DFT results

We ran DFT-r2SCAN on CdSiAsP (space group Cc, #9) and found that its mean phonon frequency (Cd) is 100 cm-1, its mean phonon frequency (Si) is 341 cm-1, its mean phonon frequency (As) is 178 cm-1 and its mean phonon frequency (P) is 299 cm-1.

We ran r²SCAN+rVV10+SOC on cobalt monogermanide (CoGe) (space group Pnma, #62) (-3% biaxial strain in (010), no Poisson relaxation) and found that its density of states within about 0.2 eV of the Fermi level is 0.727 states/eV per atom, its energy relative to the unstrained cell is 33.50 meV/atom and its mean in-plane stress, positive in tension is -15.11 GPa.

We ran DFT-r2SCAN on MnCu5Zn6 (space group Immm, #71) and found that its mean Bader basin volume (Mn) is 12.2 Å³, its mean Bader basin volume (Cu) is 12.9 Å³ and its mean Bader basin volume (Zn) is 12.7 Å³.

We ran r²SCAN+rVV10 on K3GdI6 (space group C2, #5) and found that its volume is 46.4 Å³ per atom.

We ran DFT-r2SCAN on SrAuInO4 (space group Pnna, #52) and found that its volume is 14.8 Å³ per atom.

When the neutral indium vacancy (VIn) in Sr5Ag2In (space group Fmmm, #69) (supercell of 32 atoms) is calculated with DFT-PBEsol, the density of states within about 0.4 eV of the Fermi level is 0.813 states/eV per atom.

When O vacancy in NH4ScAs2O7 (space group P21/c) (site 4e at 0.01 0.52 0.27) is calculated with DD-RSH-CAM (remark: further charges may be stable; The perfect crystal gains by a distortion that a defect or a carrier set off in another calculation, so it is probably unstable at 0 K, and these numbers are for the undistorted form), the transition level above valence band (+2/0) is 4.07 eV and the transition level below conduction band (+2/0) is 4.45 eV.

When La3Ge4Si2 (space group C2/m, #12) is calculated with DFT-r2SCAN, the unscreened plasma energy of free electrons is 4.89 eV, the least unscreened plasma energy over polarisations is 3.37 eV, the lowest plasmon is 13.70 eV, the plasmonic quality −ε1/ε2 at 633 nm is 0.62, the sunlight absorbed by an opaque piece is 37 % and the daylight through a 10 nm film is 28 %.

When BaSrYWO6 (space group P-1, #2) is calculated with r²SCAN+U, the bulk modulus is 145 GPa.

We ran r²SCAN+U on BaCeCl4 (space group C2/c, #15) and found that its mean Bader basin volume (Ba) is 26.7 Å³, its mean Bader basin volume (Ce) is 21.7 Å³ and its mean Bader basin volume (Cl) is 31.5 Å³.

We ran r²SCAN shifted to the HSE06 gap on GdY3(PO4)4 (space group Cm) and found that its refractive index at long wavelengths is 1.68, its electronic permittivity is 2.82, its refractive index at 589 nm is 1.69, its birefringence at long wavelengths is 0.071, its birefringence at 589 nm is 0.073 and its Abbe number is 92.

We ran DFT-r2SCAN on BaMg2O3 (space group Immm, #71) (at a temperature of 300 K) and found that its lattice thermal conductivity (a) is 9.6 W/(m K), its lattice thermal conductivity (b) is 11 W/(m K) and its lattice thermal conductivity (c) is 7.9 W/(m K).

When LaPd2Ge2 (space group I4/mmm) is calculated with DFT-r2SCAN, the mean Bader charge (La) is 1.62 e, the mean Bader charge (Pd) is -0.59 e and the mean Bader charge (Ge) is -0.21 e.

We ran revPBE+D3 on iron digermanide (FeGe2) (space group I4/mcm, #140) (remark: in its own antiferromagnetic order) and found that its net moment is 0.00 μB per atom.

When hole carriers in YAsSe (space group Pnma, #62) is calculated with HSE06 + SOC, the Seebeck coefficient at 300 K (doping 1e+18 per cm³) is 48 μV/K, the Seebeck coefficient at 300 K (doping 1e+19 per cm³) is 150 μV/K and the Seebeck coefficient at 300 K (doping 1e+20 per cm³) is 27 μV/K.

We ran DFT-r2SCAN on Sr2ZnIn7 (space group P-4m2, #115) and found that its resistivity times mean free path along worst axis is 61.7 ×10⁻¹⁶ Ω m².